Simulation summary

Q: What does r²SCAN give for tetragonal Au2BaGa6 (space group P4/mmm)?
A: The bare Drude plasma energy is 5.98 eV, the lowest of the three principal unscreened plasma energies is 3.82 eV, the energy of the lowest plasmon mode is 11.92 eV, the plasmonic figure of merit −ε′/ε″ at 633 nm is 0.47, the solar absorptance αs (opaque) is 24 % and the visible light transmittance of a 10 nm film is 17 %.

Task: estimate the r²SCAN result for Ca2LaNi2 (space group C2/c).
Answer: bare Drude plasma energy 2.11 eV, lowest of the three principal unscreened plasma energies 1.99 eV, energy of the lowest plasmon mode 10.33 eV, plasmonic figure of merit −ε′/ε″ at 633 nm 0.28, solar absorptance αs (opaque) 43 % and visible light transmittance of a 10 nm film 31 %

Q: What does r²SCAN give for orthorhombic IrRu3 (space group Pmmn)?
A: The bare Drude plasma energy is 8.26 eV, the lowest of the three principal unscreened plasma energies is 8.01 eV, the energy of the lowest plasmon mode is 10.49 eV, the solar absorptance αs (opaque) is 28 %, the visible light transmittance of a 10 nm film is 6 % and the width of the hyperbolic frequency range is 0.00 eV.

Task: estimate the r²SCAN result for orthorhombic BaGa4Rh (space group Pmma).
Answer: bare Drude plasma energy 3.92 eV, lowest of the three principal unscreened plasma energies 3.24 eV, energy of the lowest plasmon mode 12.68 eV, solar absorptance αs (opaque) 44 %, visible light transmittance of a 10 nm film 24 % and width of the hyperbolic frequency range 0.00 eV

Q: What does r²SCAN give for tetragonal Au4InSrZn (space group I-4m2)?
A: The bare Drude plasma energy is 5.40 eV, the lowest of the three principal unscreened plasma energies is 5.32 eV, the energy of the lowest plasmon mode is 9.82 eV, the plasmonic figure of merit −ε′/ε″ at 633 nm is 0.63, the solar absorptance αs (opaque) is 31 % and the visible light transmittance of a 10 nm film is 22 %.

Task: estimate the r²SCAN result for monoclinic AlGa2Zr2 (space group C2/m).
Answer: bare Drude plasma energy 3.20 eV, lowest of the three principal unscreened plasma energies 2.48 eV, energy of the lowest plasmon mode 15.94 eV, solar absorptance αs (opaque) 47 %, visible light transmittance of a 10 nm film 24 % and width of the hyperbolic frequency range 0.00 eV

Q: What does r²SCAN give for tetragonal Ca4Ir (space group I41/amd)?
A: The bare Drude plasma energy is 2.78 eV, the lowest of the three principal unscreened plasma energies is 2.56 eV, the energy of the lowest plasmon mode is 4.20 eV, the transparency bandwidth above the plasmon resonance is 0.00 eV, the plasmonic figure of merit −ε′/ε″ at 633 nm is 0.74 and the solar absorptance αs (opaque) is 40 %.

Task: estimate the r²SCAN result for trigonal Ga2InPd2Sr (space group P-3m1).
Answer: bare Drude plasma energy 5.54 eV, lowest of the three principal unscreened plasma energies 1.96 eV, energy of the lowest plasmon mode 12.45 eV, plasmonic figure of merit −ε′/ε″ at 633 nm 0.42, solar absorptance αs (opaque) 35 % and visible light transmittance of a 10 nm film 36 %